Simulation summary

compound, symmetry, method, formation energy [eV/atom]
NbP2Ti, R3m, MACE-MPA-0 (machine-learned potential), -1.02